Formula & Symmetry & Functional & Result \\
\hline
ZrNi$_{2}$Si$_{3}$ & No. 139 & DFT (PBEsol) & unit cell volume (24 atoms) 331.0 Å³ \\
AuNiS$_{2}$ & No. 166 & DFT (PBEsol) & unit cell volume (hexagonal axes) 200.8 Å³; number of atoms in the cell 12 \\
X2-yttrium monosilicate & - & r²SCAN+rVV10 & volume of the conventional unit cell 846.1 Å³; number of formula units Z 8; volume per atom 13.22 Å³ \\
Sc$_{3}$IrO & No. 63 & r2SCAN meta-GGA & unit-cell volume (Z = 4) 322.2 Å³ \\
Mg4Pt4GeSb3 & P-43m & r²SCAN+rVV10 & cell volume (12 atoms) 240.0 Å³; volume per atom 20.00 Å³ \\
Rb$_{7}$Mn$_{4}$F$_{18}$ & No. 160 & r²SCAN+U & cell volume V (hexagonal axes, Z = 3) 1854 Å³ \\
Nb$_{2}$Ni$_{3}$ & No. 129 & MACE-MPA-0 (machine-learned potential) & volume of the conventional unit cell 138.8 Å³; number of atoms in the cell 10 \\
Li$_{2}$MgCdP$_{2}$ & No. 115 & HSE06 hybrid DFT & cell volume 109.7 Å³; number of formula units Z 1 \\
TaNb$_{5}$As$_{2}$P$_{4}$ & No. 44 & DFT (PBEsol) & unit-cell volume 385.4 Å³; number of atoms in the cell 24 \\
SnGe2O6 & C222 & DFT (PBE) & conventional cell volume 338.0 Å³; number of atoms in the cell 18 \\
lithium metaborate & No. 14 & HSE06 hybrid DFT & volume of the unit cell (Z = 4) 152.5 Å³ \\
HfOI$_{2}$ & No. 160 & rev-vdW-DF2 & volume of the conventional unit cell (hexagonal axes, 12 atoms) 285.0 Å³; volume per atom 23.75 Å³ \\
TiCu$_{5}$Sb & No. 123 & DFT (PBEsol) & volume of the unit cell 102.7 Å³; number of formula units Z 1 \\
ZrCu$_{4}$Mg & No. 216 & HSE06 hybrid DFT & volume of the conventional unit cell (24 atoms) 353.2 Å³ \\
AgTaS$_{2}$ & No. 194 & HSE06 hybrid DFT & unit-cell volume (Z = 2) 140.0 Å³ \\
MgTiS3 & P1 & r2SCAN meta-GGA & unit cell volume 200.1 Å³; number of atoms in the cell 10 \\